Computed values

compound & case & method & remark & vertical charge transition level above the VBM, charge +2 to +1 [eV] & vertical charge transition level below the CBM, charge +2 to +1 [eV] & vertical charge transition level above the VBM, charge +1 to +2 [eV] & vertical charge transition level below the CBM, charge +1 to +2 [eV] & vertical charge transition level above the VBM, charge +1 to 0 [eV] & vertical charge transition level below the CBM, charge +1 to 0 [eV] \\
\hline
amorphous O-Al-Si (25 at.% Al and 12.5 at.% Si, balance O) & W substituting for Al, arithmetic mean over sites & hybrid DFT (HSE06) & this method missed its lab check; a learned potential made the glass; HSE06 spreads holes too much in silica & 3.94 & 1.80 & 1.04 & 4.70 & 5.28 & 0.46 \\